DFT results

Calculations on a ScPd₃/Ge(001) stack with r²SCAN with HSE06 band edges (remark: this method failed its lab check) yield an n-type SBH of 0.47 eV and a p-type SBH of 0.19 eV. With r²SCAN+rVV10 with HSE06 band edges, we obtain for the orthorhombic Mo₂C(010)/rhombohedral GaF₃(011̄2) interface (remark: this method failed a lab check: a barrier's change between two metals on one substrate) an n-type SBH of 2.00 eV and a p-type SBH of 5.76 eV. Calculations on ScGa2 on c-BN(001) with r²SCAN with HSE06 band edges (remark: this method failed its lab check) yield an n-type SBH of 3.08 eV and a p-type SBH of 2.70 eV. Calculations on the orthorhombic Cr₃C₂(001)/zinc-blende AlSb(100) interface with r²SCAN+rVV10 with HSE06 band edges (remark: this method failed a lab check: a barrier's change between two metals on one substrate) yield an n-type SBH of 0.79 eV and a p-type SBH of 0.77 eV. Calculations on the hexagonal Co(101̄1)/trigonal CaSb₂O₆(112̄0) interface with r²SCAN+rVV10 with HSE06 band edges (remark: this method failed a lab check: a barrier's change between two metals on one substrate) yield an n-type SBH of 0.775 eV and a p-type SBH of 4.03 eV. With r²SCAN+rVV10 with HSE06 band edges, we obtain for monolayer MoSe2 on Fe(100) (remark: this method failed a lab check: a barrier's change between two contacts, against spectra) an n-type SBH of 0.508 eV and a p-type SBH of 1.297 eV. With r²SCAN with HSE06 band edges, we obtain for a Hf₅Ge₃/GaN(0001) stack (remark: this method failed its lab check) an n-type SBH of 0.71 eV and a p-type SBH of 2.44 eV. With r²SCAN+rVV10 with HSE06 band edges, we obtain for the β-W(100)/columbite CaNb₂O₆(010) interface (remark: this method failed a lab check: a barrier's change between two metals on one substrate) an n-type SBH of 0.78 eV and a p-type SBH of 4.50 eV. Calculations on Pnma Ni2Si(001) on P213 FeSi(110) with r²SCAN+rVV10 with HSE06 band edges (remark: this method failed a lab check: a barrier's change between two metals on one substrate) yield an n-type SBH of 0.76 eV and a p-type SBH of 0.70 eV. Calculations on the cubic TiC(100)/orthorhombic SiSe₂(010) interface with r²SCAN+rVV10 with HSE06 band edges (remark: this method failed a lab check: a barrier's change between two metals on one substrate) yield an n-type SBH of 0.441 eV and a p-type SBH of 2.22 eV. With r²SCAN+rVV10 with HSE06 band edges, we obtain for the rock-salt NdSb(100)/hexagonal AlN(101̄0) interface (remark: this method failed a lab check: a barrier's change between two metals on one substrate; 4f levels left out) an n-type SBH of 2.17 eV and a p-type SBH of 3.47 eV. Calculations on a Ni₃B/6H-SiC(0001) stack with r²SCAN with HSE06 band edges (remark: this method failed its lab check) yield an n-type SBH of 1.11 eV and a p-type SBH of 1.80 eV. With r²SCAN+rVV10 with HSE06 band edges, we obtain for I4/mmm MoSi2(101) on Fd-3m La2Zr2O7(110) (remark: this method failed a lab check: a barrier's change between two metals on one substrate) an n-type SBH of 1.88 eV and a p-type SBH of 3.67 eV. With r²SCAN with hybrid band edges, we obtain for the 4H-SiC–CaZrO₃ interface (remark: a learned potential made the glass; this method failed a lab check: barrier for electrons) a conduction band discontinuity ΔEc (positive if higher in CaZrO₃) of 0.176 eV. With r²SCAN+rVV10 with HSE06 band edges, we obtain for the cubic ZrN(100)/tetragonal SnO(001) interface (remark: this method failed a lab check: a barrier's change between two metals on one substrate) an n-type SBH of -0.34 eV and a p-type SBH of 0.58 eV. With r²SCAN with HSE06 band edges, we obtain for a LaPt₂/SiGe(001) stack (remark: this method failed its lab check) an n-type SBH of 0.55 eV and a p-type SBH of 0.48 eV.